Compound  Space group  Method  Result
yttrium scandium indium nitride (YSc2InN4)  Cmmm, no. 65  DFT (PBEsol)  unit cell volume 197.3 Å³; number of atoms in the cell 16
Ta-W-Mo compound Ta3W2Mo  Cmmm, no. 65  r2SCAN meta-GGA  unit cell volume 403.0 Å³; number of atoms in the cell 24
Eu2Co12P7  P-6  PBE+U  unit cell volume 257.9 Å³; number of atoms in the cell 21
Ni-Ga-Pb compound Ni2Ga2Pb  P-3m1, no. 164  SCAN+rVV10  unit cell volume 78.34 Å³; number of atoms in the cell 5
GaAlBN3  R3m, no. 160  r2SCAN meta-GGA  unit cell volume (hexagonal axes, 18 atoms) 167.0 Å³
HfAu4Ga  Cmmm  SevenNet-l3i5 (machine-learned potential)  unit cell volume 219.2 Å³; number of atoms in the cell 12
ZrTiGe2  Pmmn  PET-OMat-S (machine-learned potential)  unit cell volume 142.9 Å³; number of formula units Z 2
NbCr2As12  C2/c  DFT (PBE)  unit cell volume 1146 Å³; number of atoms in the cell 60; volume per atom 19.10 Å³
HfRhAl  Pnma  DFT (PBEsol)  unit cell volume 199.3 Å³; number of atoms in the cell 12; volume per atom 16.61 Å³
Hg7Se5Te2  R3m, no. 160  PET-OMat-S+D3(BJ) (machine-learned potential)  unit cell volume (hexagonal axes) 1307 Å³; number of formula units Z 3; volume per atom 31.12 Å³
Al-W-Mo compound AlWMo  Imm2, no. 44  DFT (PBE)  unit cell volume 94.40 Å³; number of formula units Z 2
barium iron sulfide (BaFe2S4)  P6_322, no. 182  DFT (PBEsol)  unit cell volume (Z = 2) 339.1 Å³; volume per atom 24.22 Å³
Pb4HgS3Se2  I4mm  r2SCAN meta-GGA  unit cell volume 535.1 Å³; number of formula units Z 2; volume per atom 26.75 Å³
Na2SnSeS2  Cc, no. 9  r2SCAN meta-GGA  unit cell volume 622.6 Å³; number of atoms in the cell 24
W7Mo  P-4m2  DFT (PBEsol)  unit cell volume 127.1 Å³; number of atoms in the cell 8; volume per atom 15.89 Å³
yttrium silver telluride (YAg2Te3)  C2/m, no. 12  r²SCAN+rVV10  unit cell volume (24 atoms) 707.3 Å³
Ba2Mn2SbAsF2  Pmma  r2SCAN meta-GGA  unit cell volume (Z = 2) 373.8 Å³
Tm-Cd compound TmCd3  Pm-3m, no. 221  r2SCAN meta-GGA  unit cell volume 96.04 Å³; number of formula units Z 1
Zn2GeO4  R-3  B3LYP  unit cell volume (hexagonal axes) 1731 Å³; number of formula units Z 18
Y-Co-In-Ga compound YCoIn4Ga  P4/mmm, no. 123  r2SCAN meta-GGA  unit cell volume 147.3 Å³; number of formula units Z 1; volume per atom 21.05 Å³
titanium manganese oxide (TiMn3O6)  R3, no. 146  DFT (PBE)  unit cell volume (hexagonal axes, 30 atoms) 315.8 Å³
promethium silver telluride (PmAg3Te3)  R-3, no. 148  r2SCAN meta-GGA  unit cell volume (hexagonal axes, Z = 6) 1194 Å³; volume per atom 28.44 Å³
Ho2O2S  P-3m1, no. 164  MACE-MPA-0 (machine-learned potential)  unit cell volume (5 atoms) 82.07 Å³
Cu5ZnRuV6O23  P2_1, no. 4  r²SCAN+U+rVV10  unit cell volume (72 atoms) 828.7 Å³
Mn3Ir3Ge2B  P-62m, no. 189  r2SCAN meta-GGA  unit cell volume 118.2 Å³; number of formula units Z 1
Ti-Cr-In compound TiCrIn5  Cmmm, no. 65  revTPSS  unit cell volume 576.2 Å³; number of atoms in the cell 28; volume per atom 20.58 Å³
AgAl4  C2/m  r2SCAN meta-GGA  unit cell volume (Z = 2) 163.0 Å³
gallium sulfide (Ga6S7)  P2_1/m, no. 11  r²SCAN+rVV10  unit cell volume (Z = 2) 488.3 Å³; volume per atom 18.78 Å³
hafnium nickel silicide (Hf2Ni3Si)  P6_3/mmc, no. 194  r2SCAN meta-GGA  unit cell volume 164.2 Å³; number of atoms in the cell 12
Fe-Co-Pt compound FeCo2Pt  P4/mmm, no. 123  SevenNet-l3i5 (machine-learned potential)  unit cell volume 48.98 Å³; number of formula units Z 1; volume per atom 12.25 Å³
K2Al2Po3Te  Fmm2  DFT (PBEsol)  unit cell volume (32 atoms) 1053 Å³
Sc-Au compound ScAu  Pm-3m, no. 221  revTPSS  unit cell volume (2 atoms) 38.16 Å³